{"formula": "tetragonal PdO", "sg": "P42/mmc", "xc": "AM05", "conventional cell volume [Å³]": 49.92, "number of atoms in the cell": 4}
{"formula": "olivine Fe2GeS4", "xc": "r2SCAN meta-GGA", "unit cell volume (28 atoms) [Å³]": 523.9}
{"formula": "WAu5Pd2", "sg": "Fmmm", "xc": "GGA-PBEsol", "unit cell volume [Å³]": 516.8, "number of atoms in the cell": 32, "volume per atom [Å³]": 16.15}
{"formula": "Ga2MnSe4", "sg": "I-42m, tetragonal", "xc": "GGA-PBE", "volume of the unit cell (14 atoms) [Å³]": 357.4}
{"formula": "magnesite (MgCO3)", "xc": "HSE06 hybrid DFT", "unit cell volume (hexagonal axes, Z = 6) [Å³]": 280.8}
{"formula": "Ga3MoZr4", "sg": "I4/mcm, tetragonal", "xc": "GGA-PBEsol", "cell volume V (32 atoms) [Å³]": 583.1}
{"formula": "Ni4TiZr3Ge4", "sg": "P-43m, cubic", "xc": "r2SCAN+rVV10", "cell volume [Å³]": 193.7, "number of formula units Z": 1}
{"formula": "Sn3Ge3Se4Te2", "sg": "Cm, monoclinic", "xc": "GGA-PBEsol", "unit-cell volume [Å³]": 617.5, "number of atoms in the cell": 24, "volume per atom [Å³]": 25.73}
{"formula": "SnGeC5Si", "sg": "I-4, tetragonal", "xc": "GGA-PBEsol", "unit cell volume (16 atoms) [Å³]": 169.2}
{"formula": "NaGeTaO5", "sg": "C2/c", "xc": "MACE-MPA-0 (machine-learned potential)", "volume of the unit cell [Å³]": 432.1, "number of formula units Z": 4}
{"formula": "RuCoGaGe", "sg": "F-43m", "xc": "MACE-MPA-0 (machine-learned potential)", "cell volume (16 atoms) [Å³]": 208.3}
{"formula": "RuSb7As24Te48", "sg": "Cm, monoclinic", "xc": "r2SCAN+rVV10", "volume of the conventional unit cell [Å³]": 4936, "number of formula units Z": 2, "volume per atom [Å³]": 30.85}
{"formula": "monazite-type SrSeO4", "xc": "r2SCAN meta-GGA", "conventional cell volume [Å³]": 349.7, "number of formula units Z": 4, "volume per atom [Å³]": 14.57}
{"formula": "Al2In3P3As2", "sg": "Cm, monoclinic", "xc": "PET-MAD-S 1.6 (machine-learned potential)", "unit cell volume [Å³]": 489.9, "number of formula units Z": 2}
{"formula": "MgSiP2", "sg": "R-3m, rhombohedral", "xc": "DFT-LDA", "unit cell volume (hexagonal axes) [Å³]": 195.1, "number of formula units Z": 3}
{"formula": "Zn14BeMnGe16As24P8", "sg": "P1, triclinic", "xc": "r2SCAN meta-GGA", "conventional cell volume (64 atoms) [Å³]": 1391}